According to DFT-r2SCAN, a-Ni₀.₆₈Ti₀.₁₂Ta₀.₁₁N₀.₀₉ (remark: a learned potential made the glass; not converged) has a thermoelectric power at 300 K of 1.3 μV K⁻¹.